Calculated properties

ZrCuGeAs (P4/nmm), electrons / r²SCAN with spin–orbit coupling (remark: The undoped crystal's own electrons and holes change the coefficient by 10 μV/K or more up to 10²¹ per cm³ at 300 K, up to 10²¹ at 600 K and up to 10²¹ at 900 K, and the second set's often at heavier doping and lower temperature too. Those values hang on the overlap, and on giving electrons and holes the same relaxation time. r2SCAN can close a real gap) / Seebeck coefficient at 300 K and a carrier concentration of 1e+21 cm⁻³ -5 μV/K
AlLa3O6 (#36), n-type carriers / HSE06 with spin–orbit coupling / Seebeck coefficient at 300 K and a carrier concentration of 1e+18 cm⁻³ -542 μV/K / Seebeck coefficient at 300 K and a carrier concentration of 1e+19 cm⁻³ -348 μV/K / Seebeck coefficient at 300 K and a carrier concentration of 1e+20 cm⁻³ -189 μV/K / Seebeck coefficient at 300 K and a carrier concentration of 1e+21 cm⁻³ -94 μV/K
Mg2CuLaS4 (#63), n-type carriers / r²SCAN with spin–orbit coupling / Seebeck coefficient at 300 K and a carrier concentration of 1e+18 cm⁻³ -409 μV/K / Seebeck coefficient at 300 K and a carrier concentration of 1e+19 cm⁻³ -219 μV/K / Seebeck coefficient at 300 K and a carrier concentration of 1e+20 cm⁻³ -75 μV/K / Seebeck coefficient at 300 K and a carrier concentration of 1e+21 cm⁻³ -19 μV/K
MgBi2Ba3O9 (#164), n-type carriers / HSE06 with spin–orbit coupling / Seebeck coefficient at 300 K and a carrier concentration of 1e+18 cm⁻³ -265 μV/K / Seebeck coefficient at 300 K and a carrier concentration of 1e+19 cm⁻³ -102 μV/K / Seebeck coefficient at 300 K and a carrier concentration of 1e+20 cm⁻³ -28 μV/K
ScBaNaSi2O7 (#11), positive charge carriers (holes) / r²SCAN with spin–orbit coupling / Seebeck coefficient at 300 K and a carrier concentration of 1e+18 cm⁻³ 689 μV/K / Seebeck coefficient at 300 K and a carrier concentration of 1e+19 cm⁻³ 491 μV/K / Seebeck coefficient at 300 K and a carrier concentration of 1e+20 cm⁻³ 296 μV/K / Seebeck coefficient at 300 K and a carrier concentration of 1e+21 cm⁻³ 116 μV/K
Ba3Te2S (#164), positive charge carriers (holes) / r²SCAN with spin–orbit coupling / Seebeck coefficient at 300 K and a carrier concentration of 1e+18 cm⁻³ 426 μV/K / Seebeck coefficient at 300 K and a carrier concentration of 1e+19 cm⁻³ 237 μV/K / Seebeck coefficient at 300 K and a carrier concentration of 1e+20 cm⁻³ 99 μV/K / Seebeck coefficient at 300 K and a carrier concentration of 1e+21 cm⁻³ 42 μV/K
MgSrB2O5 (#14), n-type carriers / HSE06 with spin–orbit coupling / Seebeck coefficient at 300 K and a carrier concentration of 1e+18 cm⁻³ -403 μV/K / Seebeck coefficient at 300 K and a carrier concentration of 1e+19 cm⁻³ -212 μV/K
Ga4As3P (#215), positive charge carriers (holes) / r²SCAN with spin–orbit coupling / Seebeck coefficient at 300 K and a carrier concentration of 1e+18 cm⁻³ 444 μV/K / Seebeck coefficient at 300 K and a carrier concentration of 1e+19 cm⁻³ 253 μV/K / Seebeck coefficient at 300 K and a carrier concentration of 1e+20 cm⁻³ 106 μV/K / Seebeck coefficient at 300 K and a carrier concentration of 1e+21 cm⁻³ 40 μV/K
Sn2CsCl5 (#140), positive charge carriers (holes) / HSE06 with spin–orbit coupling / Seebeck coefficient at 300 K and a carrier concentration of 1e+18 cm⁻³ 689 μV/K / Seebeck coefficient at 300 K and a carrier concentration of 1e+19 cm⁻³ 491 μV/K / Seebeck coefficient at 300 K and a carrier concentration of 1e+20 cm⁻³ 294 μV/K / Seebeck coefficient at 300 K and a carrier concentration of 1e+21 cm⁻³ 109 μV/K
Cs2Pt (cesium platinide) (#194), positive charge carriers (holes) / r²SCAN with spin–orbit coupling (remark: The undoped crystal's own electrons and holes change the coefficient by 10 μV/K or more up to 10¹⁸ per cm³ at 900 K, and the second set's often at heavier doping and lower temperature too. Those values hang on the gap, and on giving electrons and holes the same relaxation time. HSE06 gives these bands a gap of 2.17 eV; The holes are so heavy that they may hop rather than move in bands, which the calculation assumes) / Seebeck coefficient at 300 K and a carrier concentration of 1e+18 cm⁻³ 780 μV/K / Seebeck coefficient at 300 K and a carrier concentration of 1e+19 cm⁻³ 582 μV/K / Seebeck coefficient at 300 K and a carrier concentration of 1e+20 cm⁻³ 387 μV/K / Seebeck coefficient at 300 K and a carrier concentration of 1e+21 cm⁻³ 210 μV/K
LiTaO3 (lithium tantalate) (#2), n-type carriers / r²SCAN with spin–orbit coupling (remark: The electrons are so heavy that they may hop rather than move in bands, which the calculation assumes) / Seebeck coefficient at 300 K and a carrier concentration of 1e+18 cm⁻³ -788 μV/K / Seebeck coefficient at 300 K and a carrier concentration of 1e+19 cm⁻³ -590 μV/K / Seebeck coefficient at 300 K and a carrier concentration of 1e+20 cm⁻³ -392 μV/K / Seebeck coefficient at 300 K and a carrier concentration of 1e+21 cm⁻³ -196 μV/K
Sb2SeS2 (C2/m), electrons / r²SCAN with spin–orbit coupling (remark: The undoped crystal's own electrons and holes change the coefficient by 10 μV/K or more up to 10¹⁸ per cm³ at 900 K, and the second set's often at heavier doping and lower temperature too. Those values hang on the gap, and on giving electrons and holes the same relaxation time. r2SCAN usually makes a gap too narrow. HSE06 gives these bands a gap of 1.36 eV) / Seebeck coefficient at 300 K and a carrier concentration of 1e+18 cm⁻³ -481 μV/K / Seebeck coefficient at 300 K and a carrier concentration of 1e+19 cm⁻³ -290 μV/K / Seebeck coefficient at 300 K and a carrier concentration of 1e+20 cm⁻³ -129 μV/K / Seebeck coefficient at 300 K and a carrier concentration of 1e+21 cm⁻³ -17 μV/K